CoNi2Sn4 (R-3m) by r²SCAN (remark: metallic, and in good metals electrons carry most of the heat) -> bulk modulus divided by modulus of rigidity 2.07, longitudinal acoustic velocity 4.47 km/s, S-wave velocity V_S 2.42 km/s, average sound velocity 2.70 km/s, Θ_D 305 K, κ_ph,min 0.74 W/mK
TiFeNiAl (F-43m) by r²SCAN (remark: metallic, and in good metals electrons carry most of the heat) -> bulk modulus divided by modulus of rigidity 1.68, longitudinal acoustic velocity 6.89 km/s, S-wave velocity V_S 3.97 km/s, average sound velocity 4.41 km/s, Θ_D 566 K, κ_ph,min 1.5 W/mK
BaIn2O4 (P21/m) by r²SCAN -> bulk modulus divided by modulus of rigidity 2.57, longitudinal acoustic velocity 5.08 km/s, S-wave velocity V_S 2.57 km/s, average sound velocity 2.88 km/s, Θ_D 342 K, κ_ph,min 0.91 W/mK
VPd5Au4 (P4/mmm) by r²SCAN (remark: metallic, and in good metals electrons carry most of the heat) -> bulk modulus divided by modulus of rigidity 3.58, longitudinal acoustic velocity 4.01 km/s, S-wave velocity V_S 1.81 km/s, average sound velocity 2.04 km/s, Θ_D 242 K, κ_ph,min 0.67 W/mK
neodymium scandate (Pnma) by r²SCAN -> bulk modulus divided by modulus of rigidity 1.97, longitudinal acoustic velocity 6.93 km/s, S-wave velocity V_S 3.81 km/s, average sound velocity 4.25 km/s, Θ_D 539 K, κ_ph,min 1.5 W/mK
Ti4CoPd3 (P4/mmm) by r²SCAN (remark: metallic, and in good metals electrons carry most of the heat) -> bulk modulus divided by modulus of rigidity 2.92, longitudinal acoustic velocity 5.42 km/s, S-wave velocity V_S 2.63 km/s, average sound velocity 2.95 km/s, Θ_D 357 K, κ_ph,min 0.98 W/mK
Sr6Bi3O (Cmc21) by r²SCAN+rVV10 (remark: metallic, and in good metals electrons carry most of the heat) -> bulk modulus divided by modulus of rigidity 2.49, longitudinal acoustic velocity 2.91 km/s, S-wave velocity V_S 1.49 km/s, average sound velocity 1.67 km/s, Θ_D 146 K, κ_ph,min 0.28 W/mK
C2H7N4O5PZn (P21/c) by r²SCAN+rVV10 -> bulk modulus divided by modulus of rigidity 2.40, longitudinal acoustic velocity 4.87 km/s, S-wave velocity V_S 2.52 km/s, average sound velocity 2.82 km/s, Θ_D 408 K, κ_ph,min 1.3 W/mK
ordered Sr0.5Ca0.5Sn (Pmc21) by r²SCAN (remark: metallic, and in good metals electrons carry most of the heat) -> bulk modulus divided by modulus of rigidity 1.56, longitudinal acoustic velocity 3.89 km/s, S-wave velocity V_S 2.29 km/s, average sound velocity 2.53 km/s, Θ_D 236 K, κ_ph,min 0.46 W/mK
Ta5Mo2 (C2/m) by r²SCAN (remark: metallic, and in good metals electrons carry most of the heat) -> bulk modulus divided by modulus of rigidity 2.72, longitudinal acoustic velocity 4.67 km/s, S-wave velocity V_S 2.32 km/s, average sound velocity 2.60 km/s, Θ_D 300 K, κ_ph,min 0.77 W/mK
Ta2Rh3Pt3 (Pmmm) by r²SCAN (remark: metallic, and in good metals electrons carry most of the heat) -> bulk modulus divided by modulus of rigidity 2.05, longitudinal acoustic velocity 5.23 km/s, S-wave velocity V_S 2.84 km/s, average sound velocity 3.17 km/s, Θ_D 383 K, κ_ph,min 1.0 W/mK
Y3WO7 (C2221) by r²SCAN+U -> bulk modulus divided by modulus of rigidity 2.34, longitudinal acoustic velocity 6.27 km/s, S-wave velocity V_S 3.27 km/s, average sound velocity 3.66 km/s, Θ_D 462 K, κ_ph,min 1.3 W/mK
Ca5Sb3 (P63/mcm) by r²SCAN+rVV10 (remark: metallic, and in good metals electrons carry most of the heat) -> bulk modulus divided by modulus of rigidity 1.40, longitudinal acoustic velocity 4.54 km/s, S-wave velocity V_S 2.74 km/s, average sound velocity 3.03 km/s, Θ_D 289 K, κ_ph,min 0.57 W/mK
C12H10Na2O6P2 (C2/c) by r²SCAN+rVV10 -> bulk modulus divided by modulus of rigidity 2.46, longitudinal acoustic velocity 4.81 km/s, S-wave velocity V_S 2.47 km/s, average sound velocity 2.76 km/s, Θ_D 381 K, κ_ph,min 1.2 W/mK
C5H4N2O5Sr (P21/c) by r²SCAN+rVV10 -> bulk modulus divided by modulus of rigidity 2.34, longitudinal acoustic velocity 5.54 km/s, S-wave velocity V_S 2.89 km/s, average sound velocity 3.24 km/s, Θ_D 451 K, κ_ph,min 1.4 W/mK
C6H6NO6P (P21) by r²SCAN+rVV10 -> bulk modulus divided by modulus of rigidity 2.32, longitudinal acoustic velocity 3.75 km/s, S-wave velocity V_S 1.96 km/s, average sound velocity 2.20 km/s, Θ_D 307 K, κ_ph,min 0.94 W/mK